| compound | space group | theory | remark | result |
|---|---|---|---|---|
| trigonal cesium rubidium zirconium fluoride (CsRbZrF6) | P3m1 | DFT-PBE | - | conventional cell volume (Z = 1) 179.3 Å³ |
| cubic intermetallic Ti2NbPt | Fm-3m | SevenNet-0 (machine-learned potential) | - | conventional cell volume (Z = 4) 260.5 Å³ |
| rhombohedral rubidium vanadium chloride (RbVCl6) | R-3 | BEEF-vdW | - | conventional cell volume (hexagonal axes) 700.2 Å³; number of formula units Z 3 |
| cubic magnesium lead selenide (MgPb3Se4) | Pm-3m | SCAN | - | conventional cell volume (8 atoms) 219.1 Å³ |
| tetragonal zirconium oxide (ZrO2) | P42/nmc | optB88-vdW | - | conventional cell volume 69.30 Å³; number of atoms in the cell 6 |
| tetragonal Pb2TeS | P4/mmm | MACE-MPA-0 (machine-learned potential) | - | conventional cell volume 127.0 Å³; number of formula units Z 1 |
| wolframite-type MgMoO4 | - | CHGNet 0.3.0 (machine-learned potential) | - | conventional cell volume (12 atoms) 136.7 Å³; volume per atom 11.39 Å³ |
| orthorhombic intermetallic Cu2Al | Immm | OFR2 | - | conventional cell volume (Z = 2) 73.09 Å³ |
| tetragonal intermetallic Y5Al2Sn | I4/mcm | r2SCAN+rVV10 | - | conventional cell volume (Z = 4) 869.4 Å³ |
| tetragonal intermetallic WCu4 | I4/m | DFT-r2SCAN | - | conventional cell volume 124.0 Å³; number of formula units Z 2 |
| tetragonal strontium gold oxide (SrAu2O2) | I41/amd | DFT-r2SCAN | - | conventional cell volume (Z = 4) 351.4 Å³ |
| orthorhombic MgZnGeO4 | Imma | WC | - | conventional cell volume (28 atoms) 290.2 Å³ |
| hexagonal intermetallic ScZr8 | P6/mmm | MACE-MPA-0 (machine-learned potential) | - | conventional cell volume 208.4 Å³; number of formula units Z 1 |
| trigonal rubidium palladium carbide (Rb2PdC2) | P-3m1 | DFT-PBE | - | conventional cell volume (5 atoms) 136.8 Å³ |
| tetragonal barium tin titanium oxide (Ba3SnTi2O9) | P4/mmm | rigid-ion Morse (force field) | - | conventional cell volume 198.6 Å³; number of atoms in the cell 15 |
| tetragonal manganese beryllium zinc oxide (MnBeZn2O4) | I-42m | DFT-HSE06 | - | conventional cell volume (16 atoms) 170.6 Å³ |
| orthorhombic titanium tantalum carbide (TiTa2C) | Cmmm | DFT-r2SCAN | - | conventional cell volume (Z = 2) 120.8 Å³ |
| tetragonal strontium europium copper oxide (SrEuCu4O8) | I-4m2 | DFT-HSE06 | - | conventional cell volume 369.0 Å³; number of atoms in the cell 28 |
| InGaS2 | C2/m | BEEF-vdW | - | conventional cell volume 421.4 Å³; number of formula units Z 4 |
| AlCl3 | R-3 | rVV10 | - | conventional cell volume (hexagonal axes) 536.7 Å³; number of formula units Z 6 |
| trigonal intermetallic In7Sn2 | P-31m | DFT-PBEsol | - | conventional cell volume 232.1 Å³; number of atoms in the cell 9; volume per atom 25.79 Å³ |
| HfZrPt2Se4Te4 | C2/m | r2SCAN+rVV10 | - | conventional cell volume (24 atoms) 608.4 Å³ |
| FrBiF6 | R-3 | DFT-r2SCAN | doubtful: two programs disagree under PBEsol | conventional cell volume (hexagonal axes) 471.9 Å³; number of atoms in the cell 24 |
| tetragonal intermetallic FeAu | P4/nmm | DFT-r2SCAN | - | conventional cell volume (Z = 2) 59.66 Å³ |